DFT results

Task: estimate the r2SCAN with spin–orbit coupling result for positive charge carriers (holes) in thulium phosphate in I4₁/amd.
Answer: absolute Seebeck coefficient S(T = 600 K) at doping level N = 1e+18 cm⁻³ 797 uV/K, absolute Seebeck coefficient S(T = 600 K) at doping level N = 1e+19 cm⁻³ 599 uV/K, absolute Seebeck coefficient S(T = 600 K) at doping level N = 1e+20 cm⁻³ 403 uV/K and absolute Seebeck coefficient S(T = 600 K) at doping level N = 1e+21 cm⁻³ 225 uV/K

Task: estimate the HSE06 result for interstitial C in rhombohedral Al4C3 in R-3m.
Answer: (−/0) acceptor level above the valence band 1.34 eV, (−/0) acceptor level below the conduction band 0.81 eV, (2−/−) double acceptor level above the valence band 1.53 eV and (2−/−) double acceptor level below the conduction band 0.63 eV

Q: What does r2SCAN+rVV10 give for Ag₂Te₂Se₃ in P1̄?
A: The enthalpy of formation is 0.03 eV atom⁻¹.

Q: What does r2SCAN give for the (43̄1̄1) surface plane of MgAg₆Zn₆ in R3̄?
A: The vacuum work function is 4.24 eV.

Q: What does r2SCAN give for Mg₆Au₅Sn in Immm?
A: The volume-normalized absorption cross section of a small nanosphere in water (400–700 nm) is 7.5 μm²/μm³ and the volume-normalized absorption cross section of a small nanosphere in water (700–1350 nm) is 1.5 μm²/μm³.

Q: What does r2SCAN give for the (001) surface plane of dithorium oxide phosphate in Cmce (outermost layer O, subsurface P)?
A: The filled surface-state level above Ev is 0.97 eV, the bulk CBM minus lowest unoccupied surface-state energy is 0.22 eV and the mean of the two principal surface stresses (tension positive) is 1.2 N/m.

Task: estimate the r2SCAN result for CaMg₃(CO₃)₄ in R32.
Answer: static dielectric constant κ 8.0

Task: estimate the r2SCAN+rVV10 result for C15H19AuClN3O in P-1.
Answer: enthalpy of formation -0.13 eV atom⁻¹

Task: estimate the r2SCAN result for the (100) surface of V5Sb4 in I4/m (ending in Sb over V).
Answer: surface energy γ 0.77 J/m^2

Task: estimate the r2SCAN result for Zr₅Zn₃ in P4/mmm.
Answer: plasma energy 3.27 eV, RMS Fermi velocity 3.25 ×10⁵ m/s, product of resistivity and mean free path 16.1 ×10⁻¹⁶ Ω m², lowest plasma frequency ωp 1.97 eV, plasma frequency along the direction where it is highest 3.75 eV and resistivity scaling figure of merit ρλ for the best axis 12.7 ×10⁻¹⁶ Ω m²

Q: What does r2SCAN give for Sr₆AgAu₅ in Cmmm?
A: The strontium 4d density of states at the Fermi energy per eV per strontium atom is 0.91, the silver 4d density of states at the Fermi energy per eV per silver atom is 0.033 and the gold 5d density of states at the Fermi energy per eV per gold atom is 0.052.

Q: What does r2SCAN give for SrSnTeO₆ in P312?
A: The √⟨u_c²⟩ of Sr at 298 K is 0.077 Å, the rms vibrational amplitude of strontium in a direction perpendicular to c at 298 K is 0.092 Å, the √⟨u_c²⟩ of Sn at 298 K is 0.085 Å, the rms vibrational amplitude of tin in a direction perpendicular to c at 298 K is 0.063 Å, the √⟨u_c²⟩ of Te at 298 K is 0.078 Å and the rms vibrational amplitude of tellurium in a direction perpendicular to c at 298 K is 0.061 Å.

Q: What does r2SCAN give for Ti₅Al₁₁ in P4mm?
A: The real part of the dielectric constant at a wavelength of 633 nm is 2.7 and the ε2 at 633 nm is 24.

Task: estimate the PET-OMat-S (machine-learned potential) result for In2SnS in I-42d (+1.5% uniaxial strain along [110]).
Answer: lowest optical phonon frequency at Γ (imaginary shown as negative) 32.99 cm^-1

Task: estimate the PET-MAD-S 1.6+D3(BJ) (machine-learned potential) result for SrPdBr₆ in R3̄ (remark: without LO-TO splitting).
Answer: ω_max(Γ) 249 cm^-1

Task: estimate the PBEsol result for Ga₂AlN₂P in P3m1.
Answer: volume 13.7 Å^3/atom